* Ca3Zn in #62: r2SCAN resistivity times mean free path along worst axis 28.5 ×10⁻¹⁶ Ω m²
* RuRh in #187: r2SCAN resistivity times mean free path along worst axis 5.24 ×10⁻¹⁶ Ω m²
* ordered Hf1.5Ti0.5Cu in #99: r2SCAN resistivity times mean free path along worst axis 33.6 ×10⁻¹⁶ Ω m²
* Ca3Al2Ge3 in #62: r2SCAN resistivity times mean free path along worst axis 819 ×10⁻¹⁶ Ω m²